Calculated properties

Q: What does r2SCAN meta-GGA give for Sn2Ge2SSe3 [R3m, rhombohedral] (+0.75% uniaxial strain parallel to [11-20]) (remark: without LO-TO splitting)?
A: The maximum zone-center phonon frequency (no LO-TO splitting) is 239 cm⁻¹.

Q: What does r2SCAN meta-GGA give for Rb2SrCd2S4 [C2/m, monoclinic] (remark: without LO-TO splitting)?
A: The maximum zone-center phonon frequency (no LO-TO splitting) is 295 cm⁻¹.

Task: estimate the r2SCAN meta-GGA result for Sr2Ca2SbBiO [I4mm, tetragonal] (+2% uniaxial strain parallel to [001]) (remark: without LO-TO splitting).
Answer: maximum zone-center phonon frequency (no LO-TO splitting) 294 cm⁻¹

Q: What does DFT-LDA give for KNaCdTe2 [I-4m2, tetragonal] (remark: without LO-TO splitting)?
A: The maximum zone-center phonon frequency (no LO-TO splitting) is 220 cm⁻¹.

Q: What does r2SCAN meta-GGA give for SrAg2SnF8 [P2/m] (remark: without LO-TO splitting)?
A: The maximum zone-center phonon frequency (no LO-TO splitting) is 550 cm⁻¹.

Task: estimate the r2SCAN meta-GGA result for SrPt2Cu3 [P6/mmm, hexagonal] (remark: without LO-TO splitting).
Answer: maximum zone-center phonon frequency (no LO-TO splitting) 233 cm⁻¹

Q: What does r2SCAN+U give for Fe2(SeO4)3 [P21/c] (remark: without LO-TO splitting)?
A: The maximum zone-center phonon frequency (no LO-TO splitting) is 988 cm⁻¹.

Q: What does r2SCAN meta-GGA give for Ti2N [R-3m] (remark: without LO-TO splitting)?
A: The maximum zone-center phonon frequency (no LO-TO splitting) is 617 cm⁻¹.

Task: estimate the rVV10 result for Sn7GeAs8Se8 [P2, monoclinic] (pressure: 1 GPa) (remark: without LO-TO splitting).
Answer: maximum zone-center phonon frequency (no LO-TO splitting) 262 cm⁻¹

Task: estimate the DFT (PBEsol) result for Zr2TaB6 [P6/mmm, hexagonal] (remark: without LO-TO splitting).
Answer: maximum zone-center phonon frequency (no LO-TO splitting) 827 cm⁻¹

Q: What does PET-OMat-S (machine-learned potential) give for ordered HgSe0.2Te0.8 [R3m, rhombohedral] (remark: without LO-TO splitting)?
A: The maximum zone-center phonon frequency (no LO-TO splitting) is 148 cm⁻¹.

Task: estimate the r2SCAN+rVV10 result for α-K2Te2 (remark: without LO-TO splitting).
Answer: maximum zone-center phonon frequency (no LO-TO splitting) 176 cm⁻¹

Task: estimate the r2SCAN meta-GGA result for Ti2B3 [Cmcm] (remark: without LO-TO splitting).
Answer: maximum zone-center phonon frequency (no LO-TO splitting) 880 cm⁻¹

Task: estimate the DFT-LDA result for TiPtS2Se2 [P-3m1, trigonal] (remark: without LO-TO splitting).
Answer: maximum zone-center phonon frequency (no LO-TO splitting) 352 cm⁻¹

Task: estimate the SevenNet-l3i5 (machine-learned potential) result for RbAsF4 [C2] (remark: without LO-TO splitting).
Answer: maximum zone-center phonon frequency (no LO-TO splitting) 562 cm⁻¹

Q: What does r2SCAN meta-GGA give for NiIn [P6/mmm, hexagonal] (using the CuIn cell parameters) (remark: without LO-TO splitting)?
A: The maximum zone-center phonon frequency (no LO-TO splitting) is 214 cm⁻¹.